Simulation summary

According to Tersoff (force field), Si3C (No. 31) has a unit-cell volume (8 atoms) of 114.5 Å³.
According to DFT-r2SCAN, Zr2Zn (No. 139) has a unit cell volume of 122.4 Å³ and a number of formula units Z of 2.